formula & space group & functional & result \\
\hline
C$_{5}$H$_{6}$ClN$_{3}$O$_{3}$ & P2$_{1}$/c, no. 14 & r²SCAN+rVV10 & average C Bader charge 0.35 e; average H Bader charge 0.33 e; average O Bader charge -0.58 e; average N Bader charge -0.60 e; average Cl Bader charge -0.23 e \\
Rb2KAl3F12 & R-3m & r²SCAN & average Rb Bader charge 0.93 e; average K Bader charge 0.90 e; average Al Bader charge 2.64 e; average F Bader charge -0.89 e \\